Simulation summary

According to r2SCAN, MgHg<sub>2</sub>S<sub>3</sub> (Imm2) has an average electron effective mass of 0.13 m_e.

At the r2SCAN+rVV10 level, Gd<sub>2</sub>Sc<sub>2</sub>BI<sub>5</sub> (C2/m) shows an average electron effective mass of 2.00 m_e.

At the r2SCAN+rVV10 level, K<sub>2</sub>Ca<sub>2</sub>BiP (P4mm) shows an average electron effective mass of 0.26 m_e.

At the r2SCAN+rVV10 level, NaLiPuCl<sub>5</sub> (C2/c) shows an average electron effective mass of 16.00 m_e.

At the r2SCAN+rVV10 level, CsH2SI (Pmma) shows an average electron effective mass of 0.52 m_e.

At the GAM level, RbKLi<sub>2</sub>Se<sub>2</sub> (P4mm) shows an average electron effective mass of 0.26 m_e.

At the r2SCAN+rVV10 level, C<sub>7</sub>H<sub>6</sub>N<sub>4</sub>O<sub>2</sub> (P2<sub>1</sub>/c) shows an average electron effective mass of 1.80 m_e.

At the r2SCAN level, GdScO<sub>3</sub> (Imma) shows an average electron effective mass of 23.00 m_e.

According to r2SCAN+U, Li<sub>2</sub>Mn<sub>3</sub>CrO<sub>8</sub> (C2/m) has an average electron effective mass of 0.94 m_e.

According to r2SCAN, MgHg<sub>4</sub>S<sub>5</sub> (I-4m2) has an average electron effective mass of 0.06 m_e.

At the r2SCAN level, Li<sub>8</sub>CoN<sub>3</sub> (C2/m) shows an average electron effective mass of 0.27 m_e.

At the r2SCAN level, SrNiN<sub>3</sub> (C2/m) shows an average electron effective mass of 4.40 m_e.

According to r2SCAN+rVV10, Ba<sub>3</sub>Sc<sub>2</sub>Sb<sub>4</sub> (C2/m) has an average electron effective mass of 2.20 m_e.

At the r2SCAN+rVV10 level, C<sub>16</sub>H<sub>10</sub>F<sub>2</sub>N<sub>2</sub> (P2<sub>1</sub>/c) shows an average electron effective mass of 3.10 m_e.

At the HSE06 level, PbCdF<sub>4</sub> (P4/mmm) (at 15 GPa) shows an average electron effective mass of 0.45 m_e.

According to r2SCAN, Sc<sub>2</sub>CrHfS<sub>6</sub> (R3) has an average electron effective mass of 3.20 m_e.

According to r2SCAN, Ba2MgN6Ge6O6 (R-3) has an average electron effective mass of 0.39 m_e.

According to r2SCAN+rVV10, Rb<sub>2</sub>BiPuTe<sub>4</sub> (P2/m) has an average electron effective mass of 8.90 m_e.

At the r2SCAN level, YMg<sub>2</sub>Ti<sub>3</sub>S<sub>8</sub> (R-3m) shows an average electron effective mass of 2.10 m_e.

At the r2SCAN level, Cs<sub>5</sub>Au<sub>4</sub>Br (Immm) shows an average electron effective mass of 0.62 m_e.

At the r2SCAN+rVV10 level, CaAtBr (C2/m) shows an average electron effective mass of 0.94 m_e.

At the r2SCAN+U level, γs-Li<sub>2</sub>FeSiO<sub>4</sub> shows an average electron effective mass of 0.78 m_e.

At the r2SCAN level, Ba<sub>5</sub>V<sub>3</sub>O<sub>12</sub>F (P6<sub>3</sub>/m) shows an average electron effective mass of 14.00 m_e.

According to LDA, MgZn<sub>4</sub>CdHg<sub>4</sub>Se<sub>4</sub>Te<sub>6</sub> (P1) has an average electron effective mass of 0.04 m_e.